Within r2SCAN+rVV10, BaCdSbCl [#129] is found to have an energy above the convex hull of 15 meV per atom, a cohesive energy (E$_{coh}$) of 3.46 eV atom⁻¹, a mass per unit volume of 5.67 g/cm³ and an energy of formation including the spin-orbit interaction of -1.548 eV atom⁻¹.

calcium gallium arsenide (Ca$_3$GaAs$_3$) [#62] was studied in r2SCAN, where its energy above the convex hull equals 0.0 meV per atom, its cohesive energy (E$_{coh}$) equals 3.73 eV atom⁻¹ and its mass per unit volume equals 4.01 g/cm³. As measured, it has a density of 4.02 g/cm³ (orthorhombic, calculated from X-ray cell).

Within r2SCAN+U, Na2InUCl8 [P2/m] is found to have an energy above the convex hull of 53 meV per atom and a mass per unit volume of 3.42 g/cm³.

rubidium copper chromium fluoride (RbCuCrF$_6$) [#5] was studied in r2SCAN+U, where its energy above the convex hull equals 15 meV per atom and its mass per unit volume equals 3.88 g/cm³.

Pa$_2$O$_2$SeS$_2$ [#166] was studied in r2SCAN+rVV10, where its energy above the convex hull equals 18 meV per atom, its cohesive energy (E$_{coh}$) equals 6.62 eV atom⁻¹, its mass per unit volume equals 7.78 g/cm³ and its energy of formation including the spin-orbit interaction equals -2.600 eV atom⁻¹.

Cs2AuF6 [I4/mmm] was studied in r2SCAN, where its energy above the convex hull equals 15 meV per atom, its cohesive energy (E$_{coh}$) equals 3.19 eV atom⁻¹, its mass per unit volume equals 5.12 g/cm³ and its energy of formation including the spin-orbit interaction equals -2.089 eV atom⁻¹.

Within r2SCAN+rVV10, Ge4As2Te7 [R-3m] is found to have an energy above the convex hull of 38 meV per atom, a cohesive energy (E$_{coh}$) of 3.08 eV atom⁻¹, a mass per unit volume of 6.30 g/cm³ and an energy of formation including the spin-orbit interaction of -0.002 eV atom⁻¹. Experiment gives it a density of 6.3 g/cm³ (trigonal, X-ray density).

bismuth cobalt oxide (Bi$_3$CoO$_6$) [#36] was studied in r2SCAN+U, where its energy above the convex hull equals 89 meV per atom, its mass per unit volume equals 8.44 g/cm³ and its energy of formation including the spin-orbit interaction equals -1.112 eV atom⁻¹.

Within r2SCAN, CuSbOS [#129] is found to have an energy above the convex hull of 116 meV per atom, a cohesive energy (E$_{coh}$) of 3.71 eV atom⁻¹, a mass per unit volume of 6.39 g/cm³ and an energy of formation including the spin-orbit interaction of -0.640 eV atom⁻¹.

CuGaSiSe$_4$ [#82] was studied in r2SCAN, where its energy above the convex hull equals 8 meV per atom, its cohesive energy (E$_{coh}$) equals 3.62 eV atom⁻¹ and its mass per unit volume equals 4.86 g/cm³. In experiments on CuGaSiSe4 (tetragonal), the density is 4.71 g/cm³ (calculated from X-ray cell).

Within r2SCAN, lanthanum oxide [#148] is found to have an energy above the convex hull of 102 meV per atom, a cohesive energy (E$_{coh}$) of 6.86 eV atom⁻¹ and a mass per unit volume of 5.73 g/cm³. In the lab, La2O3 (P-3m1) shows a cohesive energy of 7.052 eV per atom (heats of formation) and a density of 6.58 g/cm³.

Within r2SCAN, lutetium ruthenium oxide (Lu$_2$Ru$_2$O$_7$) [#227] is found to have an energy above the convex hull of 0.0 meV per atom, a cohesive energy (E$_{coh}$) of 6.16 eV atom⁻¹ and a mass per unit volume of 8.69 g/cm³.

Within r2SCAN, Ac$_2$CuP$_2$O [#12] is found to have an energy above the convex hull of 0.0 meV per atom, a cohesive energy (E$_{coh}$) of 5.31 eV atom⁻¹, a mass per unit volume of 7.46 g/cm³ and an energy of formation including the spin-orbit interaction of -1.886 eV atom⁻¹.

Within r2SCAN+rVV10, Ba2Cu2ZrSe5 [C2/m] is found to have an energy above the convex hull of 0.0 meV per atom, a cohesive energy (E$_{coh}$) of 4.75 eV atom⁻¹ and a mass per unit volume of 5.98 g/cm³.

Within r2SCAN+U, MnGe2O6 [C2/c] is found to have an energy above the convex hull of 122 meV per atom and a mass per unit volume of 4.58 g/cm³.

barium bismuth indium selenide (Ba$_2$BiInSe$_5$) [#36] was studied in r2SCAN+rVV10, where its energy above the convex hull equals 0.0 meV per atom, its cohesive energy (E$_{coh}$) equals 4.03 eV atom⁻¹, its mass per unit volume equals 6.04 g/cm³ and its energy of formation including the spin-orbit interaction equals -1.423 eV atom⁻¹. Experiment gives it a density of 6.049 g/cm³ (single crystal, 293 K, X-ray density, single-crystal X-ray diffraction).

Within r2SCAN+U, Sr4Ca4Mn7TiO24 [Cm] is found to have an energy above the convex hull of 38 meV per atom and a mass per unit volume of 5.11 g/cm³.

Within r2SCAN, LaHS [#194] is found to have an energy above the convex hull of 0.0 meV per atom, a cohesive energy (E$_{coh}$) of 4.92 eV atom⁻¹ and a mass per unit volume of 5.24 g/cm³.

Rb2NaAlSb2 [Ibam] was studied in r2SCAN+rVV10, where its energy above the convex hull equals 0.0 meV per atom, its cohesive energy (E$_{coh}$) equals 2.63 eV atom⁻¹, its mass per unit volume equals 3.78 g/cm³ and its energy of formation including the spin-orbit interaction equals -0.611 eV atom⁻¹.

Within r2SCAN+rVV10, CaAg$_2$(CO$_3$)$_2$ [#147] is found to have an energy above the convex hull of 72 meV per atom, a cohesive energy (E$_{coh}$) of 5.27 eV atom⁻¹ and a mass per unit volume of 4.38 g/cm³.

yttrium copper telluride (YCuTe$_2$) [#62] was studied in r2SCAN+rVV10, where its energy above the convex hull equals 38 meV per atom, its cohesive energy (E$_{coh}$) equals 4.41 eV atom⁻¹, its mass per unit volume equals 6.07 g/cm³ and its energy of formation including the spin-orbit interaction equals -1.030 eV atom⁻¹.

Y3UO7 [Cmcm] was studied in r2SCAN+U, where its energy above the convex hull equals 37 meV per atom and its mass per unit volume equals 6.59 g/cm³.

KSbO(OH)4 [P-1] was studied in r2SCAN, where its energy above the convex hull equals 0.0 meV per atom, its cohesive energy (E$_{coh}$) equals 3.85 eV atom⁻¹, its mass per unit volume equals 3.46 g/cm³ and its energy of formation including the spin-orbit interaction equals -1.394 eV atom⁻¹.

Within r2SCAN+rVV10, ZrBrCl$_2$ [#38] is found to have an energy above the convex hull of 12 meV per atom, a cohesive energy (E$_{coh}$) of 4.45 eV atom⁻¹ and a mass per unit volume of 3.57 g/cm³.